First-principles data

Crystal & Space group & Case & Functional & Depth of the valence band maximum below the vacuum level from DD-RSH-CAM [eV] & Surface DD-RSH-CAM electron affinity [eV] \\
\hline
RbLiO & Cmce & (100) surface & DD-RSH-CAM, as a correction to r2SCAN & 3.12 & -2.41 \\